First-principles data

## Al4Co2O9 in P-3c1
r2SCAN meta-GGA results
rigidity modulus: 166 GPa
Young's modulus E: 412 GPa

## Al7Hf3 in C2/m
r2SCAN meta-GGA results
lightness (L*): 80
CIELAB a*: -2
color parameter b*: 2
C* (CIELAB color): 3

## MoN(10-10)/Ba2ZrO4(001)
r²SCAN+rVV10 results
shortest nearest-neighbour distance across the interface: 2.25 Å
interface dipole potential step ΔV: 3.26 eV

## Ni2YMgSi2 in P-3m1, (10-10) surface, 7.0 Å thin film
r2SCAN meta-GGA results
surface formation energy: 2.06 J/m²

## chalcopyrite InAgTe2, (100) in-plane biaxial strain of -0.5%
DFT (PBEsol) results
remark: doubtful: the gap is so narrow that the bands may be crossed or inverted
calculated bandgap energy: 0.08 eV
experiment: unstrained InAgTe2 (chalcopyrite, I-42d): band gap = 0.96 eV

## ordered Mg0.5Hg0.5S in Pmc21
r2SCAN meta-GGA results
static dielectric constant κ: 11.3

## LaSb3 in Pm-3m
r²SCAN+rVV10 results
elastic tensor component C11: 73.5 GPa
elastic tensor component C12: 59.2 GPa
elastic tensor component C44: 28.2 GPa

## BaCa2Sn in Cmcm
r2SCAN meta-GGA results
remark: metallic, and in good metals electrons carry most of the heat
bulk-to-shear modulus ratio: 1.73
longitudinal wave velocity: 3.36 km/s
transverse acoustic velocity: 1.92 km/s
average speed of sound: 2.13 km/s
Debye temperature: 186 K
κ_L,min: 0.34 W/m-K

## Pt4Cu5Ge in P-1
r2SCAN meta-GGA results
E_form: -0.24 eV atom⁻¹

## ordered Sr0.05Ca0.95 in P4/mmm, (001) surface, top layer 2 Ca, then 2 Ca, 2 Ca, 2 Ca, 2 Ca, 2 Ca, 2 Ca, 2 Ca and 2 Ca
r2SCAN meta-GGA results
vacuum work function: 2.79 eV

## CdTbRbTe3 in Cmcm
r²SCAN+rVV10 results
rigidity modulus: 14 GPa
Young's modulus E: 34 GPa

## amorphous Zr64Si36
r2SCAN meta-GGA results
remark: a learned potential made the glass
mass density: 5.75 g/cm3

## AlCdCl4 in P-1
rev-vdW-DF2 results
remark: doubtful
reciprocal of the direction-averaged inverse hole effective mass: 2.457 m_0

## EuAu3(CN)6·3H2O in P63/mcm
r²SCAN+rVV10 results
PDOS(E_F) of europium 5d orbitals per eV per atom of Eu: 0.033
PDOS(E_F) of europium 4f orbitals per eV per atom of Eu: 5.02
PDOS(E_F) of gold 5d orbitals per eV per atom of Au: 0.33
PDOS(E_F) of carbon 2p orbitals per eV per atom of C: 0.032
PDOS(E_F) of oxygen 2p orbitals per eV per atom of O: 0.017
PDOS(E_F) of nitrogen 2p orbitals per eV per atom of N: 0.014

## AlPt4Ge3 in Pm, (011) surface
r2SCAN meta-GGA results
surface formation energy: 1.24 J/m²

## IrRhTi2 in Fm-3m
r2SCAN meta-GGA results
closest Ti–Ir contact distance: 2.68 Å
closest Ti–Rh contact distance: 2.68 Å

## Pd6FeTe in P4/mmm
r2SCAN meta-GGA results
Fermi-level DOS including spin-orbit effects: 0.79 per eV per atom

## ScSbSe3 in R3m, Sb_i defect
r²SCAN+rVV10 with HSE06 band edges results
remark: further charges may be stable
(-1/-2) level relative to the valence band maximum: 0.75 eV
(-1/-2) level's depth below the conduction band minimum: 0.49 eV

## AlNi5Mn2 in Fmmm
r2SCAN meta-GGA results
closest Mn–Ni contact distance: 2.48 Å
closest Ni–Al contact distance: 2.49 Å
distance between nearest nickel atoms: 2.49 Å

## ZrMgNa2Te4 in P2/m
r²SCAN+rVV10 results
electron DOS effective mass: 0.82 m_0
effective density of states at the conduction band edge at room temperature: 1.9e+19 cm^-3
energy separation to the next conduction band: 0.96 eV
hole effective mass m_h*: 0.47 m_0
m_h* (DOS): 1.2 m_0
300 K effective density of valence-band states N_V: 3.5e+19 cm^-3

## hexagonal SnNi3
r2SCAN meta-GGA results
product of resistivity and electron mean free path along the least favourable axis: 19.4 ×10⁻¹⁶ Ω m²

## RbAgFeF6 in Pnma
r²SCAN+U results
rigidity modulus: 28 GPa
Young's modulus E: 74 GPa

## Ti2C in I41/amd
r2SCAN meta-GGA results
cell volume per atom: 13.4 Å^3/atom

## TiAl3 in I4/mmm
r2SCAN meta-GGA results
unscreened free-carrier plasma energy ħω_p: 3.35 eV
minimum unscreened ħω_p over polarizations: 2.30 eV
ħω of the lowest plasmon: 16.66 eV
α_s (opaque sample): 45 %
VLT (10 nm film): 16 %
spectral width of the indefinite-permittivity range: 0.00 eV

## CoP2 in P21/c, positive charge carriers (holes)
HSE06 with spin–orbit coupling results
largest ratio of power factor to scattering time at room temperature with a thermopower of at least 100 μV/K in magnitude: 19 ×10¹⁰ W/(m K² s)

## Mn2WTi in P4/mmm
r2SCAN meta-GGA results
EFG tensor eigenvalue V_zz for Mn: -0.02 ×10²¹ V/m²

## PdY6Se3S2 in C2/m
r2SCAN meta-GGA results
spectral width of the indefinite-permittivity range: 0.00 eV
mean imaginary dielectric constant ε₂ due to interband transitions at wavelengths of 800 to 2500 nm: 29

## KMgAlSb2 in C2/m
r²SCAN+rVV10 results
energy above the convex hull: 54 meV per atom
E_coh: 2.90 eV atom⁻¹
ρ: 3.58 g/cm3
ΔE_f with SOC: -0.486 eV atom⁻¹

## Rb3Tl3PbCl8 in R-3m
HSE06 hybrid DFT results
calculated direct band gap: 4.48 eV
calculated E_gap with SO coupling: 4.18 eV
calculated smallest direct gap including spin–orbit coupling (SOC): 4.18 eV

## AlMoV2 in Ama2
r2SCAN meta-GGA results
log-log slope of magnetic moment versus volume: 3.25
B: 187 GPa

## PbLa2Nb2O9 in I4/mmm
MACE-MPA-0 (machine-learned potential) results
softest optical mode frequency at q = 0 (negative if unstable): -130.2 cm^-1

## Al2Ca5P6 in Pbam, V_Ca defect, 4g position, fractional coordinates 0.18, 0.51, 0, growth environment where the defect forms most readily
r²SCAN with HSE06 band edges results
remark: further charges may be stable
formation energy in the -2 charge state with the Fermi level at the valence band maximum: 2.76 eV